Calculated properties

With PBEsol+D3(BJ), we obtain for tetragonal ULiN2 (001) (space group I4_1/amd) (t_film = 13.8 Å) (remark: doubtful: it includes the strain energy of another functional's geometry) a surface energy of 1.39 J/m².